r2SCAN+rVV10 with HSE06 band edges predicts that Fm-3m BaF2(110) on Fd-3m Ca2Nb2O7(110) has a valence offset (film less substrate) of -3.09 eV and a conduction offset (film less substrate) of 2.82 eV. DFT-PBEsol gives tetragonal NbMnNi₂ in I4/mmm a density of states within about 0.2 eV of the Fermi level of 0.714 states/eV per atom, a mean Fermi velocity of 3.416 10⁵ m/s, a spin polarisation near the Fermi level of -26.95 %, a shear modulus (Hill average) of 93.95 GPa, a Young's modulus (Hill average) of 245.2 GPa and an elastic constant C11 of 267.8 GPa. WC predicts that a neutral F vacancy defect (4-fold site) in tetragonal Rb₂NaNbOF₅ in I4mm (30-atom cell, chemical potentials of the pure elements) (remark: doubtful: it includes the strain energy of another functional's geometry) has a formation energy of 6.21 eV. r2SCAN+rVV10 predicts that hexagonal Y₆MoSb₂ in P-62m has a states at the Fermi level of 0.52 per eV per atom. DFT-r2SCAN gives orthorhombic Y₂NiZn₅ in Cmcm an absorption of a small sphere in water (400 to 700 nm) of 23 μm²/μm³ and an absorption of a small sphere in water (700 to 1350 nm) of 3.6 μm²/μm³. DFT-r2SCAN gives orthorhombic Sc₅AsSe₄ in Immm an elastic constant (C44) of 32.3 GPa, an elastic constant (C55) of 86.5 GPa and an elastic constant (C66) of 32.7 GPa. DFT-r2SCAN predicts that tetragonal Cd₂SnSiP₄ in I-4 has a density of 4.41 g/cm³, an energy above competing phases of 4 meV/atom and a cohesive energy of 3.18 eV/atom. r2SCAN shifted to the HSE06 gap predicts that trigonal TlAl(SO₄)₂ in P-3m1 has a refractive index at 589 nm (across c) of 1.64 and a refractive index at 589 nm (along c) of 1.65. r2SCAN+U predicts that triclinic Cu₃Cr₄(PO₄)₆ in P-1 has a shear modulus of 66.9 GPa, a Young's modulus of 174 GPa, a Poisson ratio of 0.30, a density of 4.06 g/cm³, a hydrostatic bulk modulus of 143 GPa and a universal anisotropy index of 1.1. HSE06 with spin–orbit coupling predicts that tetragonal Cu₂InAlTe₄ in I-42m has a undoped conductivity over relaxation time (a, 600 K) of 0.00036 ×10¹⁸ per Ω m s, a undoped conductivity over relaxation time (a, 900 K) of 0.017 ×10¹⁸ per Ω m s, a undoped conductivity over relaxation time (c, 600 K) of 0.00029 ×10¹⁸ per Ω m s and a undoped conductivity over relaxation time (c, 900 K) of 0.013 ×10¹⁸ per Ω m s. r2SCAN with spin–orbit coupling gives hole carriers in lautite (CuAsS) (remark: The undoped crystal's own electrons and holes change the coefficient by 10 μV/K or more up to 10¹⁹ per cm³ at 300 K, up to 10²⁰ at 600 K and up to 10²⁰ at 900 K, and the second set's often at heavier doping and lower temperature too. Those values, of which some even have their sign reversed, hang on the overlap, and on giving electrons and holes the same relaxation time. r2SCAN can close a real gap. HSE06 gives these bands a gap of 0.57 eV) a Seebeck coefficient at 300 K (doping 1e+18 per cm³) of -46 μV/K, a Seebeck coefficient at 300 K (doping 1e+19 per cm³) of 26 μV/K, a Seebeck coefficient at 300 K (doping 1e+20 per cm³) of 82 μV/K and a Seebeck coefficient at 300 K (doping 1e+21 per cm³) of 40 μV/K. DFT-r2SCAN gives paraelectric Sn₂P₂S₆ (calculated at 300 K) a frequency below which heat is carried (50%) of 26 cm-1 and a frequency below which heat is carried (90%) of 142 cm-1.